* tetragonal Mg2BeZnSe4 (No. 121): GGA-PBEsol volume 23 Å³/atom
* rhombohedral Rb6PuO6 (No. 148): r2SCAN meta-GGA energy above hull 0.0 meV/atom, cohesive energy 3.81 eV/atom, density 5.06 g/cm³, formation energy with spin-orbit coupling -1.936 eV/atom
* trigonal GaBP2 (No. 156), (11-20) face, 3.5 Å film: DFT-LDA (remark: doubtful: it includes the strain energy of another functional's geometry) surface energy 0.6 J/m2
* GaAs (F-43m), Al migration by the interstitial mechanism, zinc-blende, charge +1: r2SCAN meta-GGA migration barrier (in all three dimensions) 1.45 eV
* FeV3Sb2(PO4)6 (P1): r²SCAN+U site moments (Fe) 3.93 μB
* orthorhombic Sr3In8Sn3 (No. 71): r2SCAN meta-GGA states at Fermi level with spin-orbit coupling 0.33 per eV per atom
* monoclinic Ca2NbN3 (No. 15): r2SCAN meta-GGA electron effective mass 0.49 m_e
* CsK2Ag3C6 (C2/m): GGA-PBEsol electron effective mass 0.50 m_e
* rhombohedral BiSbSeBr (No. 166): r²SCAN+rVV10 energy above hull 24 meV/atom, cohesive energy 2.83 eV/atom, density 6.26 g/cm³, formation energy with spin-orbit coupling -0.385 eV/atom
* Ti4O6NF (Cm): r²SCAN+U density 4.11 g/cm³, energy above competing phases 24 meV/atom
* InPS4 (C2/m): r²SCAN+rVV10 nearest neighbours (P–S) 2.03 Å, nearest neighbours (In–S) 2.55 Å
* rhombohedral NaLi2InF6 (No. 146): SevenNet-0 (machine-learned potential) bulk modulus 40 GPa
* HfS2 (P63/mmc), N on S's site: HSE06 hybrid DFT (remark: further charges may be stable) transition level above valence band (+1/-1) 0.13 eV, transition level below conduction band (+1/-1) 1.75 eV
* HfTiS2Se2 (C2/m): HSE06+D3 mean spacing of the layers 6.093 Å
* tetragonal rutile tin dioxide, N atom occupying an O lattice site adjacent to a Nb atom occupying a Sn lattice site (N_{O}–Nb_{Sn}): r2SCAN meta-GGA (remark: N_O–Nb_Sn(+6) may not be converged; the host may rearrange around N_O–Nb_Sn(+6)) transition level above valence band (+6/+1) -0.32 eV
* Bi2Te3-type In2Te3 (R-3m), +1.2% uniaxial strain along [0001]: r²SCAN+D3(BJ) lattice constant a 4.257 Å, lattice constant c 29.76 Å, density 6.531 g/cm³, mean distance to the nearest neighbour 2.929 Å, shortest distance from In to its first shell of neighbours 2.875 Å, longest distance from In to its first shell of neighbours 3.148 Å [experiment: In2Te3 (tetradymite type, R-3m): a = 4.27, c = 29.65 Å (high-pressure phase); unstrained In2Te3 (β, F-43m): density 5.73 g/cm³ (300 K)]
* Ba3Ga2N4 (C2/c): r2SCAN meta-GGA electron density of states mass 1.2 m_e, effective density of conduction states at 300 K 3.1e+19 per cm³, distance to the next conduction band 0.17 eV, hole mass 1.8 m_e, hole density of states mass 4.2 m_e, effective density of valence states at 300 K 2.2e+20 per cm³
* tetragonal K4NaNp3O12 (No. 139): r²SCAN+U formation energy -2.7 eV/atom
* Hf4VS9Te (P3m1), neutral S vacancy (site 2 of 9), 45-atom cell, from the pure elements: rVV10 formation energy 4.1 eV
* orthorhombic LaUPu2O8 (No. 47): r2SCAN meta-GGA magnetic moment 0.8 μB/atom
* orthorhombic Cs5AtBr4 (No. 71): r²SCAN+rVV10 calculated least direct gap 4.01 eV, calculated band gap with spin-orbit coupling 3.29 eV, calculated least direct gap with spin-orbit coupling 3.29 eV
* RuS (P4/nmm), sheet, 1 layer: r²SCAN+rVV10+SOC cleavage energy 0.4 J/m2
* orthorhombic Hf3AlN (No. 63): r2SCAN meta-GGA density 11.52 g/cm³, energy above competing phases -35 meV/atom, cohesive energy 6.55 eV/atom, states at Fermi level 0.46 per eV per atom [experiment: Hf3AlN (phase not stated): density 11.2 g/cm³ (ceramic)]
* tetragonal La8Sn5S (No. 82): r2SCAN meta-GGA magnetisation 0.046 T, spin polarisation at Fermi level 47 %
* trigonal K3LuNb2O8 (No. 164): r²SCAN+D3(BJ)-ATM lowest optical phonon at the zone centre (negative if imaginary) -25.94 cm⁻¹, mean electronic relative permittivity 3.140, long-wavelength refractive index (mean over directions) 1.772, birefringence (extraordinary less ordinary index) 0.035
* trigonal CsKSeS (No. 156): r²SCAN+rVV10 mean Bader charge (Cs) 0.77 e, mean Bader charge (K) 0.81 e, mean Bader charge (Se) -0.69 e, mean Bader charge (S) -0.90 e
* trigonal KBaScF6 (No. 163): r²SCAN shifted to the HSE06 gap refractive index at long wavelengths 1.43, electronic permittivity 2.05, refractive index at 589 nm 1.44, birefringence at long wavelengths 0.013, birefringence at 589 nm 0.013, Abbe number 84
* H-type lanthanum disilicate, neutral Si vacancy (V_{Si}), site 2i at 0.23 0.4 0.61, Si-rich: r2SCAN meta-GGA change of net moment 0.0 μB
* SnPb2SiO8 (Cmmm): DFT-LDA calculated band gap 0.0 eV
* monoclinic Ca3Ni4Zn2 (No. 12): r2SCAN meta-GGA width of hyperbolic range 0.00 eV, mean interband ε2 from 800 to 2500 nm 27
* rhombohedral Y2IrNi3 (No. 166): DFT-LDA density of states within about 0.2 eV of the Fermi level 0.924 states/eV per atom
* monoclinic K2PtF8 (No. 12): r2SCAN meta-GGA field gradient Vzz (K) -1.68 ×10²¹ V/m², field gradient's asymmetry (K) 0.36, quadrupole coupling size (K) 2.45 MHz, highest NQR line (K) 1.25 MHz